First-principles data

Calculations on beryllium (P6₃/mmc) (at 5 gigapascals) with PBEsol yield a relative change in volume ΔV/V_0 of -3.716 %.
With r²SCAN, we obtain for InTlRb₂H₄ (Amm2) a mass density of 4.28 g/cm^3, an energy relative to the most stable decomposition products of 23 meV atom⁻¹ and a cohesive energy of the solid of 2.08 eV atom⁻¹.
With r²SCAN, we obtain for CaBe2Ge2-type Ni₂LaAs₂ an atomic volume of 17.0 Å³ per atom.
With PBE+D3, we obtain for CrB-type CaSi (Cmcm) a calculated band gap of 0.00 eV.
Calculations on ZnCuP (F4̄3m) with PET-OMat-S (machine-learned potential) (remark: without LO-TO splitting) yield a highest phonon wavenumber at q = 0 (without LO–TO splitting) of 214 cm-1.
With r²SCAN, we obtain for Ta₃N₄ (Pm3̄m) a lowest plasma energy ħω_p over all polarisations of 7.78 eV, a solar absorptance α_s (flat surface) of 31 % and a T_vis (20 nm film) of 54 %.
With r2SCAN+rVV10, we obtain for Ca₂BaTe₃ (I4/mmm) a mass density of 4.60 g/cm^3, an energy relative to the most stable decomposition products of 68 meV atom⁻¹ and a cohesive energy of the solid of 4.28 eV atom⁻¹.
With SevenNet-l3i5+D3(BJ) (machine-learned potential), we obtain for ZnSiN2 (R3m) a ΔH_f of -0.62 eV atom⁻¹.